r2SCAN meta-GGA run on Mg₂Ge₃O₈ (space group C2/m) finished: formation energy per atom = -2.19 eV/atom
DFT (PBEsol) run on W₃Ge₂Si₄ (space group C222) finished: formation energy per atom = -0.21 eV/atom
r2SCAN+rVV10 run on SnBiO₂Br (space group I4mm) finished: formation energy per atom = -1.42 eV/atom
HSE06 hybrid DFT run on Be₃WN₄ (space group Pmn2₁) finished: formation energy per atom = -0.85 eV/atom
DFT-LDA run on WZrTa₂Ge₂ (space group I4mm) (remark: doubtful: it includes the strain energy of another functional's geometry) finished: formation energy per atom = -0.25 eV/atom
r2SCAN+rVV10 run on LiZn₃AlO₈H₈Br₄Cl₂ (space group P1) finished: formation energy per atom = -1.34 eV/atom
r2SCAN+D3(BJ) run on AlGa₂P₃Ge₃S₃ (space group P31m) finished: formation energy per atom = -0.47 eV/atom
revTPSS run on CaCu5-type LaCo₅ finished: formation energy per atom = 0.06 eV/atom
HSE06 hybrid DFT run on LiCu3 (space group Pm-3m) (remark: doubtful: it includes the strain energy of another functional's geometry) finished: formation energy per atom = -0.02 eV/atom
HSE06 hybrid DFT run on SnSi₂CGe₂ (space group Imm2) finished: formation energy per atom = 0.41 eV/atom
r2SCAN+rVV10 run on LaCePt₂Sb₂ (space group P3m1) finished: formation energy per atom = -1.27 eV/atom
r2SCAN+rVV10 run on C₁₂H₈N₂O₄Pd (space group P2₁/c) finished: formation energy per atom = -0.28 eV/atom